- monoclinic NdCuSe2 (P2_1/c, No. 14): r2SCAN meta-GGA (remark: 4f levels left out) band gap pressure coefficient -4.5 meV/GPa, computed band gap volume deformation potential 0.30 eV, computed volume deformation potential of the minimum direct band gap 0.30 eV, bulk modulus B 66.7 GPa
- HfCo2Ga3 (P6/mmm): r2SCAN meta-GGA interband contribution to ε_2 at 3 eV 13, interband contribution to ε_2 at 5 eV 13
- K2AlF5 (P4/mmm): r2SCAN meta-GGA B/G ratio 1.73, v_l 4.63 km s⁻¹, shear wave velocity 2.64 km s⁻¹, mean sound velocity v_m 2.94 km s⁻¹, T_Debye 347 K, minimal lattice thermal conductivity (k_min) 0.87 W/(m·K)
- B6O (R-3m): the RPA on formation and cohesion (on r2SCAN's orbitals) formation energy in the random phase approximation -0.75 eV/atom, RPA cohesive energy 5.90 eV/atom
- rhombohedral lithium azide (R-3m, No. 166), shear strain of +2.25% between the [0001] and [1-100] directions: evGW0@r2SCAN (remark: doubtful: the step to a band edge, which was taken from another method's bands, may not hold here) computed smallest direct gap 8.005 eV
- glassy Al50N50, substitutional scandium on the aluminum site, site average: HSE06 hybrid DFT (remark: this method failed its lab check in oxides; a learned potential made the glass; the carrier often lies away from the defect) (1+/0) CTL above the VBM 0.42 eV, (1+/0) CTL below the CBM 3.10 eV, (0/1-) CTL above the VBM 3.39 eV, (0/1-) CTL below the CBM 0.13 eV
- rhombohedral IrPt (R-3m, No. 166): r2SCAN meta-GGA interband contribution to ε_2 at 0.5 eV 168, interband contribution to ε_2 at 0.75 eV 124, interband contribution to ε_2 at 1 eV 89, interband contribution to ε_2 at 1.25 eV 50, interband contribution to ε_2 at 1.5 eV 35, interband contribution to ε_2 at 2 eV 26
- tetragonal Hf4NbZn5 (P4/mmm, No. 123): r2SCAN meta-GGA volume 17.3 Å³/atom
- orthorhombic Fr2CaTe2 (Ibam, No. 72): r2SCAN+rVV10 E_hull 43 meV/atom, calculated density 4.86 g/cm³, formation energy with SOC -1.435 eV/atom
- orthorhombic Y2CuTiS5 (Cmc2_1, No. 36): r2SCAN meta-GGA band gap pressure coefficient -13.3 meV/GPa, computed band gap volume deformation potential 1.20 eV, computed volume deformation potential of the minimum direct band gap 1.04 eV, fractional change in magnetic moment per fractional change in volume 0.75, bulk modulus B 90.1 GPa
- Rh4SiB (C2/c): r2SCAN meta-GGA enthalpy of formation -0.49 eV/atom
- Tl3AsSe3 (R3m): SCAN unit cell dimension a 10.018 Å, unit-cell edge length c 7.198 Å [measured: a = 9.8, c = 7.08 Å]
- monoclinic C9H12N4O (P2_1, No. 4): r2SCAN+rVV10 shear modulus G 6.2 GPa, Young's modulus (Y) 16.0 GPa, lateral contraction ratio ν 0.30, calculated density 1.40 g/cm³, bulk modulus B 12.6 GPa, elastic anisotropy index Aᵁ 0.91
- tetragonal K2TeI2Cl4 (I4/m, No. 87): r2SCAN meta-GGA r²SCAN energy gap without spin-orbit interaction 2.07 eV
- monoclinic Sr2Bi2O2Se3 (C2/m, No. 12): r2SCAN meta-GGA static relative permittivity 42.8
- orthorhombic Cd5S2Te3 (Imm2, No. 44), neutral cadmium vacancy (next to 4 Te), simulation box of 30 atoms: r2SCAN meta-GGA mean radial shift ⟨Δr⟩ of the defect's first neighbours (negative if inward) -0.320 Å, maximum change in position of a host atom 0.374 Å